Simulation summary

RbSrNpBr6 [P-31c] | r2SCAN+rVV10 | energy of formation: -2.1 eV per atom
zinc thiogallate [P$\bar{4}$2m, #111], Mg$_{Ga}$, at the chemical potential limit most favorable to the defect | r2SCAN with HSE06 band edges (remark: further charges may be stable) | formation energy with Fermi level in mid gap: 0.53 eV
V$_2$Rh$_2$C [R$\bar{3}$m, #166] | r²SCAN | elastic constant (C11): 441 GPa | elastic constant (C12): 128 GPa | elastic constant (C13): 158 GPa | elastic constant (C33): 473 GPa | elastic constant (C44): 92.2 GPa | elastic constant (C14): 18.4 GPa
GaAlO3 [Pna21], Si on Al's site, site 4a at 0.18 0.47 0.2 | r2SCAN with HSE06 band edges | transition level above valence band (+1/0): 5.26 eV | transition level below conduction band (+1/0): 0.02 eV